Computed values

crystal & symmetry & case & functional & binding energy (positive if they attract) (Fermi level at the valence band's top) [eV] \\
\hline
α-quartz SiO2 & P3221 & C on Si's site next to C on Si's site & HSE06 & 0.33 \\